Simulation summary

With PBEsol+DMFT, we obtain for the (110) surface of HfNbMn2 (P4/mmm) (4.3 Å film) a coefficient of the T-linear term in the electronic heat capacity of 52.84 mJ/(mol K²).
With r2SCAN+rVV10, we obtain for Ba2ScHfS6 (Fm-3m) an E_hull of 87 meV/atom, a cohesive energy of 5.46 eV per atom, a DOS at the Fermi level of 0.39 per eV per atom, a bare Sommerfeld coefficient of 9.3 mJ/(mol K²), a mass per unit volume of 4.64 g/cm^3 and a formation enthalpy with spin-orbit coupling of -2.074 eV per atom.
With r²SCAN, we obtain for La3NiPd2Sn3 (P-62m) a Cv(50 K) of 110.7 J/(mol K), a Cv(100 K) of 182.7 J/(mol K), a Cv(200 K) of 212.4 J/(mol K), a Cv(298 K) of 218.7 J/(mol K), a Cv(600 K) of 223.2 J/(mol K) and a Cv(1000 K) of 224.1 J/(mol K).
Calculations on TaNi2Te2 (Pnma) with PBEsol+DMFT yield a coefficient of the T-linear term in the electronic heat capacity of 6.590 mJ/(mol K²).